Simulation summary

Mg6Si3Ge (Amm2); TM; unit cell volume (20 atoms) 374.2 Å³
chalcopyrite CdGeAs2; B3LYP; unit cell volume (16 atoms) 426.1 Å³
FeCo3Al2 (P4/mmm); r2SCAN; unit-cell volume (Z = 1) 68.52 Å³; volume per atom 11.42 Å³
Cs4Ga2H8ClF (I4/mmm); PBEsol+D3; volume of the conventional unit cell 699.6 Å³; number of atoms in the cell 32; volume per atom 21.86 Å³
CsRh2AsP (I4mm); PBE; volume of the unit cell (Z = 2) 236.2 Å³
BaSrZrTiO6 (P4mm); r2SCAN; unit-cell volume 135.2 Å³; number of atoms in the cell 10
V12Ga2SiGe (Fm-3); vdW-DF2; unit cell volume (64 atoms) 907.1 Å³
Li2Mg2Mo3O8 (Cm); PBEsol; cell volume V 290.4 Å³; number of formula units Z 2; volume per atom 9.680 Å³